Our DFT code and PySCF (periodic CASCI) gives Mo³⁺ in Cs2NaInBr6 at P = 3 GPa an energy of the ²E state of 1.106 eV, a ⁴T_2 absorption energy of 2.433 eV, a ⁴T_2 Stokes shift of 0.456 eV and an emission transition energy of 1.106 eV.